Computed values

Formula  Space group  Functional  Remark  Result
wolframite-type MgWO4  P2/c  r2SCAN meta-GGA  -  magnetic moment per formula unit 0.00 μB
Ba3Pr4P5  P-3m1  r2SCAN+rVV10  4f moments left out; the magnetic order is undecided  magnetic moment 1.11 μB/formula unit
monoclinic TaTi3C4  C2/m, No. 12  r2SCAN meta-GGA  -  total spin moment 0.00 μB per formula unit
monoclinic Ni4CoFe  C2/m, No. 12  r2SCAN meta-GGA  -  total spin moment per formula unit 7.22 μB
Sc3CoPd2  P4/mmm  BLYP  other calculations of this phase find no net moment  total magnetic moment 0.53 μB/formula unit
hexagonal GaMnVC  P-6m2, No. 187  TASK  another spin order may be lower  net magnetic moment 2.95 μB per formula unit
cubic VHfF6  Fm-3m, No. 225  DFT (PBEsol)  other calculations of this phase find no net moment  net magnetic moment 3.00 μB/formula unit
tetragonal Au2NiPd3  P4/mmm, No. 123  PBEsol+SOC  another spin order may be lower  magnetic moment per formula unit 1.31 μB
monoclinic CaSr2SbO6  P21/c, No. 14  r2SCAN meta-GGA  -  magnetic moment per formula unit 1.0 μB
monoclinic NiCo2Pd  P21/m, No. 11  DFT (PBEsol)  another spin order may be lower  total spin moment 4.33 μB/formula unit
monoclinic Zr2InSiN5  C2/c, No. 15  r2SCAN meta-GGA  -  magnetic moment 0.00 μB per formula unit
trigonal Bi2Mg2Eu  P-3m1, No. 164  DFT (PBE)  other calculations of this phase find no net moment  magnetic moment 7.00 μB per formula unit
trigonal GaInTe  P3m1, No. 156  HSE06 hybrid DFT  -  total spin moment 0.00 μB per formula unit
monoclinic Bi5MnLaCa3  C2/m, No. 12  r2SCAN meta-GGA  -  net magnetic moment 0.00 μB per formula unit
cubic PbCo2Sc  Fm-3m, No. 225  r2SCAN meta-GGA  another spin order may be lower  total spin moment 1.55 μB per formula unit
triclinic HfBaSiO5  P-1, No. 2  r2SCAN meta-GGA  -  total magnetic moment per formula unit 0.00 μB
rhombohedral Zn3Co2Ti3  R-3m, No. 166  r2SCAN meta-GGA  the magnetic order is undecided  total magnetic moment 0.00 μB/formula unit
orthorhombic Sc2SrS4  Pnma, No. 62  r2SCAN+rVV10  -  total magnetic moment 0.00 μB/formula unit
Na2UF6  P-31m  r2SCAN+U  the magnetic order is undecided  magnetic moment 2.00 μB/formula unit
hexagonal Pd3Mg2Y3  P63/mcm, No. 193  r2SCAN meta-GGA  -  magnetic moment 0.00 μB per formula unit
monoclinic Al2FeAc3O9  C2/m, No. 12  r2SCAN+U  -  magnetic moment per formula unit 0.00 μB
orthorhombic CrCoS2Br2  Pmm2, No. 25  rev-vdW-DF2  another spin order may be lower  total spin moment 2.99 μB/formula unit
triclinic Ti3Tb4O12  P-1, No. 2  r2SCAN meta-GGA  4f moments left out  magnetic moment 0.00 μB per formula unit
orthorhombic VHf3CN3  Pmmm, No. 47  r2SCAN meta-GGA  doubtful; another spin order may be lower  total spin moment 2.29 μB per formula unit